- monoclinic Zn3AsI3 (space group Pm): r2SCAN+rVV10 m*h,b 0.18 m0, effective hole mass along a direction 13° from the a axis 2.0 m0, hole effective mass at 13° from the normal to the ab plane 2.3 m0
- CaFeZn2H8 (space group P-3): DFT-r2SCAN shortest Fe–H distance 1.56 Å, shortest Zn–H distance 1.72 Å, shortest Ca–H distance 2.42 Å
- orthorhombic CuPdW (space group Cmcm): PET-OMat-S (machine-learned potential) incompressibility 208 GPa
- Ag4SnP10 (space group R3m), electrons: r2SCAN + SOC (remark: The undoped crystal's own electrons and holes change the coefficient by 10 μV/K or more up to 10¹⁹ per cm³ at 300 K, up to 10²⁰ at 600 K and up to 10²⁰ at 900 K, and the second set's often at heavier doping and lower temperature too. Those values, of which some even have their sign reversed, hang on the overlap, and on giving electrons and holes the same relaxation time. r2SCAN can close a real gap. HSE06 gives these bands no gap) S (600 K, doping 1e+18 cm⁻³) -1 μV K⁻¹, S (600 K, doping 1e+19 cm⁻³) -5 μV K⁻¹, S (600 K, doping 1e+20 cm⁻³) -43 μV K⁻¹, S (600 K, doping 1e+21 cm⁻³) -47 μV K⁻¹
- YBiTe3 (space group R3m): r2SCAN+rVV10 and r2SCAN Fröhlich polaron constant α of conduction electrons 1.49, polaron binding energy for electrons 22 meV, polaronic electron mass 1.5 m0, Fröhlich polaron coupling constant for holes 1.13, Eb (hole polaron) 16 meV, h⁺ polaron eff. mass 0.80 m0
- Ca2LaTi2O7 (space group I4/mmm): r2SCAN+U calcium 3d density of states at the Fermi energy per eV per calcium atom 0.011, lanthanum 5d density of states at the Fermi energy per eV per lanthanum atom 0.042, lanthanum 4f density of states at the Fermi energy per eV per lanthanum atom 0.039, titanium 3d density of states at the Fermi energy per eV per titanium atom 0.38, oxygen 2p density of states at the Fermi energy per eV per oxygen atom 0.017
- GaAlAs2 (space group P3m1), +1% biaxial strain in the (0001) plane: DFT-r2SCAN calculated electronic band gap 1.1 eV
- rhombohedral Nb6AcKCl18 (space group R3): r2SCAN+rVV10 centroid of the occupied Nb 4d PDOS (E_VBM = 0) -3.20 eV, number of 3p electrons per chlorine atom in filled states 5.3, centroid of the occupied Cl 3p PDOS (E_VBM = 0) -4.36 eV
- a-Si-Al-Ca-O (cation ratio Si:Al:Ca = 50:33:17): r2SCAN with HSE06's shift (remark: a learned potential made the glass) calculated optical band gap (Tauc) 6.506 eV, n (λ = 633 nm) 1.583
- CdI2-type VI2, uniaxial strain ∥ [1-100]: -1.5%: r2SCAN+D3(BJ) (remark: without LO-TO splitting) ω_max(Γ) 210 1/cm
- monoclinic HfSrF6 (space group P21/c): DFT-r2SCAN calculated direct band gap 8.14 eV, calculated Eg (with SOC) 8.12 eV
- orthorhombic Au2PtTi (space group Cmcm): EAM (force field) (remark: without LO-TO splitting) ω_max(Γ) 208 1/cm
- orthorhombic Au2BaSiSe4 (space group I222): DFT-HSE06 volume 28 Å3/atom
- Ag3Sn(001)/MgO(100): r2SCAN+rVV10 (remark: this method failed a lab check: work of separation) separation work 0.584 J/m2
- sphene (TiCaSiO5) (space group C2/c), antisite Si on the Ti sublattice: r2SCAN with HSE06 band edges ZPL (e⁻ capture at q = +1) 3.26 eV, reorganisation energy λ for electron capture by a centre of charge +1 1.48 eV, ⟨ħω⟩ (e⁻ capture, initial q = +1) 69 meV, lower bound on the HR factor for electron capture at charge +1 21.3, classical energy barrier to non-radiative electron capture by the defect in charge state +1 0.54 eV, PL peak position for radiative electron capture by the +1 charge state 1.78 eV
- cubic Zn2AgPt (space group Fm-3m): DFT-r2SCAN second-order elastic constant C11 161 GPa, second-order elastic constant C12 145 GPa, second-order elastic constant C44 75.6 GPa